Task: estimate the r²SCAN+rVV10 result for MgB7 (space group No. 65).
Answer: formation energy 0.02 eV/atom

Task: estimate the SevenNet-l3i5 (machine-learned potential) result for PdRh2Pt (space group No. 119).
Answer: formation energy 0.00 eV/atom

Q: What does r²SCAN+U give for SrCo2GeO6 (space group No. 176)?
A: The formation energy is -1.93 eV/atom.

Task: estimate the PBEsol result for TaNb2SiC4 (space group No. 156).
Answer: formation energy 0.08 eV/atom

Task: estimate the LDA result for V2Se3 (space group No. 167) (remark: not the ground state; doubtful: it includes the strain energy of another functional's geometry).
Answer: formation energy -0.69 eV/atom

Q: What does PET-OMat (a learned potential that was trained on PBE), at its own relaxed structure and not DFT's give for YCu2 (space group No. 74)?
A: The formation energy is -0.28 eV/atom.

In experiments on Al2O3 (corundum (α), R-3c), the formation enthalpy is -399.09 kcal/mol, or -3.4612 eV/atom (298 K).
Task: estimate the r2SCAN result for θ-Al2O3 (space group No. 12).
Answer: formation energy -3.30 eV/atom

Q: What does r2SCAN give for Zr2Zn2In (space group No. 65) (non-spin-polarized)?
A: The formation energy is -0.41 eV/atom.

Q: What does RPA@PBEsol give for Co3Pd (space group No. 187) (FM) (remark: doubtful: it includes the strain energy of another functional's geometry)?
A: The formation energy is 0.02 eV/atom.

Q: What does HSE06 give for Pd4AuSnAs2 (space group No. 71)?
A: The formation energy is -0.41 eV/atom.

Task: estimate the rSCAN result for PdInSb (space group P4/nmm).
Answer: formation energy -0.35 eV/atom

Q: What does rVV10 give for ScAlGa (space group No. 139) (remark: doubtful: it includes the strain energy of another functional's geometry)?
A: The formation energy is -0.49 eV/atom.

Task: estimate the r²SCAN+U+rVV10 result for Fe2In3GaO9 (space group Cmcm).
Answer: formation energy -1.90 eV/atom

Q: What does PET-MAD-S 1.6 (machine-learned potential) give for Zr2AgZn (space group No. 25)?
A: The formation energy is -0.13 eV/atom.

Task: estimate the r2SCAN result for CaPd2SbH (space group No. 63).
Answer: formation energy -0.71 eV/atom

Task: estimate the r2SCAN result for KCrSe2 (space group No. 166).
Answer: formation energy -1.13 eV/atom